According to r²SCAN, BaTi2P2 (I4/mmm) has a conventional cell volume (Z = 2) of 221.8 Å³.

According to r²SCAN, CdPbO3 (R-3) has a conventional cell volume (hexagonal axes, 30 atoms) of 420.0 Å³.

According to r²SCAN, SnKS2 (R-3m) has a conventional cell volume (hexagonal axes) of 306.0 Å³ and a number of atoms in the cell of 12.

According to PBEsol, fluorite-type Sn2Pt (Fm-3m) has a conventional cell volume (12 atoms) of 269.3 Å³ and a volume per atom of 22.44 Å³.

According to PET-OMAD-S (machine-learned potential), ZnHgBeTe3 (Imm2) has a conventional cell volume (Z = 2) of 335.1 Å³.

According to r2SCAN+rVV10, LiF·H2O (P2) has a conventional cell volume (Z = 1) of 38.20 Å³.

At the r²SCAN level, ZrTaOs (Imma) shows a conventional cell volume (Z = 4) of 221.0 Å³.

At the SevenNet-0 (machine-learned potential) level, Pb2HfNbO6 (P4/mmm) shows a conventional cell volume of 141.5 Å³ and a number of formula units Z of 1.

According to HSE06+D3, C20H24N4O10 (P-1) has a conventional cell volume of 1075 Å³ and a number of atoms in the cell of 116.

At the MACE-MPA-0 (machine-learned potential) level, ScYAs (P4/nmm) shows a conventional cell volume (Z = 2) of 133.8 Å³.

At the r²SCAN level, BaIn2Sn2 (I4/mmm) shows a conventional cell volume of 320.4 Å³, a number of formula units Z of 2 and a volume per atom of 32.04 Å³.

According to PBE, SnZn3O4 (P3m1) has a conventional cell volume (8 atoms) of 111.1 Å³.

According to r²SCAN, orthorhombic MgLiN has a conventional cell volume of 123.7 Å³, a number of atoms in the cell of 12 and a volume per atom of 10.31 Å³.

At the r²SCAN level, SnGa4Sb2Te (Fmm2) shows a conventional cell volume (96 atoms) of 2824 Å³.

At the r²SCAN level, Rh3GaO6 (P2/m) shows a conventional cell volume (Z = 1) of 107.9 Å³.

According to PET-OMAD-S (machine-learned potential), Al2K2SeSTe2 (C2) has a conventional cell volume of 496.5 Å³ and a number of formula units Z of 2.